{"formula": "orthorhombic PtSi", "sg": "Pnma", "xc": "PET-OMat-S (machine-learned potential)", "volume of the unit cell (Z = 4) [Å³]": 122.5}
{"formula": "AlNbO₄ (aluminium niobate)", "sg": "Cmmm", "xc": "SCAN", "conventional cell volume [Å³]": 123.0, "number of atoms in the cell": 12}
{"formula": "Y6Rh5Ga", "sg": "Immm", "xc": "DFT (PBEsol)", "unit cell volume [Å³]": 475.9, "number of formula units Z": 2, "volume per atom [Å³]": 19.83}
{"formula": "In₃B₂PAs₄", "sg": "Imm2", "xc": "MACE-MPA-0 (machine-learned potential)", "cell volume [Å³]": 441.0, "number of atoms in the cell": 20}
{"formula": "In₃Al₃As₄P₂", "sg": "Cm", "xc": "DFT (PBEsol)", "unit cell volume (Z = 2) [Å³]": 586.6}
{"formula": "Sm3Ni6Sb5", "sg": "P21/m", "xc": "r²SCAN+rVV10", "cell volume (28 atoms) [Å³]": 526.7}
{"formula": "HfSi₄C₄Sn", "sg": "Cm", "xc": "PET-MAD-S 1.6 (machine-learned potential)", "unit cell volume (Z = 2) [Å³]": 273.6, "volume per atom [Å³]": 13.68}
{"formula": "GdUPt₂", "sg": "Amm2", "xc": "r2SCAN meta-GGA", "cell volume V [Å³]": 181.5, "number of formula units Z": 2}
{"formula": "MnGa7Rh8F48", "sg": "P-1", "xc": "r²SCAN0", "volume of the conventional unit cell [Å³]": 741.1, "number of atoms in the cell": 64}
{"formula": "PbFBr", "sg": "P4/nmm", "xc": "DFT (PBE)", "conventional cell volume [Å³]": 152.1, "number of atoms in the cell": 6, "volume per atom [Å³]": 25.35}
{"formula": "ZrTe3", "sg": "Cmcm", "xc": "vdW-DF3-opt2", "unit cell volume (Z = 4) [Å³]": 449.3}
{"formula": "SrHf₄Te₈", "sg": "C2/m", "xc": "r²SCAN+rVV10", "volume of the unit cell [Å³]": 874.4, "number of formula units Z": 2}
{"formula": "Al2B5N6P", "sg": "R3m", "xc": "PET-OMat-S (machine-learned potential)", "unit cell volume (hexagonal axes, Z = 3) [Å³]": 339.0}
{"formula": "EuC₂ (europium dicarbide)", "sg": "C2/c", "xc": "DFT (PBEsol)", "cell volume [Å³]": 187.5, "number of formula units Z": 4}
{"formula": "Cd₂Zn₂Se₃Te", "sg": "Pm", "xc": "PET-OMAD-S (machine-learned potential)", "unit cell volume [Å³]": 212.7, "number of atoms in the cell": 8, "volume per atom [Å³]": 26.59}
{"formula": "Ba₃MoSe₆", "sg": "C2/m", "xc": "PET-OMAD-S (machine-learned potential)", "volume of the conventional unit cell [Å³]": 602.7, "number of atoms in the cell": 20}
{"formula": "VAlB₄", "sg": "Pmmm", "xc": "MACE-MPA-0 (machine-learned potential)", "cell volume [Å³]": 48.56, "number of formula units Z": 1}
{"formula": "B₂NP", "sg": "Amm2", "xc": "DFT-LDA", "unit cell volume (Z = 6) [Å³]": 288.6}
{"formula": "NaAlSbH", "sg": "P6₃mc", "xc": "PET-OMat-S (machine-learned potential)", "conventional cell volume (8 atoms) [Å³]": 182.6}
{"formula": "Ba₂Al₃GaSe₈", "sg": "Pm", "xc": "r2SCAN meta-GGA", "unit-cell volume [Å³]": 409.7, "number of formula units Z": 1, "volume per atom [Å³]": 29.26}
{"formula": "Na₂ZnSiO₄ (sodium zinc orthosilicate)", "sg": "Pc", "xc": "DFT (PBE)", "unit cell volume [Å³]": 207.8, "number of atoms in the cell": 16}
{"formula": "AlB₃N₄", "sg": "Pm", "xc": "rev-vdW-DF2", "volume of the unit cell [Å³]": 60.90, "number of formula units Z": 1}
{"formula": "W₃Mn", "sg": "Fm3̄m", "xc": "DFT (PBEsol)", "unit cell volume (Z = 4) [Å³]": 232.0}
{"formula": "YMn₄Cu₄Al₄", "sg": "I4/mmm", "xc": "r2SCAN meta-GGA", "unit cell volume (26 atoms) [Å³]": 390.3}
{"formula": "Si2CGe", "sg": "P-4m2", "xc": "DFT (PBEsol)", "unit cell volume (Z = 2) [Å³]": 120.8, "volume per atom [Å³]": 15.10}
{"formula": "Sc4Ga2Ge3O15", "sg": "Cc", "xc": "DFT (PBEsol)", "cell volume V (Z = 4) [Å³]": 1161}
{"formula": "LaNbO4", "sg": "Cmmm", "xc": "SevenNet-0 (machine-learned potential)", "volume of the conventional unit cell (Z = 2) [Å³]": 183.6}
{"formula": "BaMnSb₂", "sg": "I4/mmm", "xc": "DFT (PBEsol)", "remark": "not the ground state", "unit cell volume (16 atoms) [Å³]": 459.2}
{"formula": "half-Heusler MnIrSb", "sg": "F-43m", "xc": "r2SCAN meta-GGA", "cell volume V (Z = 4) [Å³]": 228.8, "volume per atom [Å³]": 19.07}
{"formula": "PbS", "sg": "Pm-3m", "xc": "r²SCAN+D3(BJ)", "unit cell volume [Å³]": 46.95, "number of formula units Z": 1}
{"formula": "cadmium silicon diphosphide chalcopyrite", "xc": "DFT (PBEsol)", "cell volume [Å³]": 335.2, "number of atoms in the cell": 16}
{"formula": "ScMgIrSn", "sg": "F4̄3m", "xc": "r2SCAN meta-GGA", "unit cell volume [Å³]": 282.6, "number of atoms in the cell": 16}